Calculated properties

Ta3Zn4 (I4/mmm) / DFT (r2SCAN) / Drude plasma frequency: 5.20 eV / √⟨v_F²⟩: 6.47 ×10⁵ m/s / resistivity–mean free path product (ρλ): 12.7 ×10⁻¹⁶ Ω m² / lowest Drude plasma frequency: 3.33 eV / Drude plasma energy (maximum over directions): 5.91 eV / ρλ product along the best axis: 9.94 ×10⁻¹⁶ Ω m²
MnFe3O5 (Cmcm), absolute temperature 300 K / r²SCAN+U / a-axis lattice thermal conductivity of a single 100 nm grain: 6.0 W/m·K / κL ∥ b (within one 100 nm grain): 3.3 W/m·K / c-axis lattice thermal conductivity of a single 100 nm grain: 3.0 W/m·K
CuFe2(P2O7)2 (P21/c) / r²SCAN+U shifted to the HSE06 gap / real part of the refractive index at 589 nm with the electric field 3° off the a axis: 1.72 / refractive index n along [010] at λ = 589 nm: 1.73 / refractive index at 589 nm for light polarized nearly perpendicular to the ab plane: 1.75
Ba2PdPt3Ge4 (P-4m2) / DFT (r2SCAN) / modulus of rigidity: 32.3 GPa / Young's modulus: 86.8 GPa / Poisson ratio: 0.34 / volumetric mass density: 9.98 g/cm³ / bulk modulus under hydrostatic loading: 91.8 GPa / universal anisotropic index: 0.90